First-principles data

crystal  space group  case  method  remark  result
tetragonal CaRh₂In₂(201) surface  P4/mbm, no. 127  Rh-terminated, with In beneath  r2SCAN  -  work function φ 3.4 eV
O-La glass (40 at.% La, balance O)  -  Sr_{La}, site average  HSE06  this method failed its lab check; a learned potential made the glass  transition level ε(−1/0) measured from the VBM 0.81 eV; transition level ε(−1/0) measured down from the CBM 3.95 eV
monoclinic Ca₂Mn₂Rh₂AsP₃  C2, no. 5  -  r2SCAN  -  D(E) averaged from about 0.4 eV below to about 0.4 eV above EF 0.456 states/eV per atom; highest Γ-point phonon frequency of the simulation cell 433.2 cm-1; mixing energy relative to CaMnRhP₂ and CaMnRhAs₂ in the I-4m2 structure 1.085 meV/atom
orthorhombic GaAlS₃  Cmc2₁, no. 36  T/K = 600  r2SCAN+rVV10  -  median free path of the heat carriers 28 nm; median vg (heat carriers) 3.1 km s⁻¹; median phonon scattering time for heat-carrying modes 6.5 ps
CuPt-ordered In₂AsP  -  T/K = 300  r2SCAN+rVV10  -  frequency below which phonons contribute 50% of κL 37 cm-1; frequency below which phonons contribute 90% of κL 73 cm-1
tetragonal Sr₂CaWO₆  I4/m, no. 87  Sr_{Ca}  r2SCAN with HSE06 band edges  The perfect crystal gains by a distortion that a defect or a carrier set off in another calculation, so it is probably unstable at 0 K, and these numbers are for the undistorted form  N_unpaired (q = +2) 0.00; N_unpaired (q = +1) 1; N_unpaired (q = 0) 0.00
tetragonal Be₂TeSe  I-42d, no. 122  -  HSE06+D3  -  theoretical smallest direct band-gap energy Eg,dir 2.82 eV; theoretical Eg (with SOC) 2.60 eV; theoretical density 4.99 g/cm³; ΔE vs. competing phases 25 meV/atom
trigonal GaB₂N₂P  P3m1, no. 156  -  MN15  -  average volume per atom 10 Å^3/atom
tetragonal Mg₂Hg₃Te₅  I-4m2, no. 119  -  r2SCAN+rVV10  -  enthalpy of formation -0.5 eV/atom
Ca2B2O5  P21/c  (001) surface, ending in O over Ca  r2SCAN  -  filled surface-state level above Ev 0.37 eV; energy of the lowest unoccupied surface state below the CBM 0.17 eV; scalar surface stress ½ Tr f (positive if tensile) 0.9 N/m
hexagonal Zr₂MoB₆(10-10) surface  P6/mmm, no. 191  film thickness 9.3 Å  HSE06  -  work function φ 4.2 eV
hexagonal Ca₆PdSb₂  P-62m, no. 189  -  r2SCAN+rVV10  -  total spin magnetic moment with spin-orbit coupling 0.52 μB per formula unit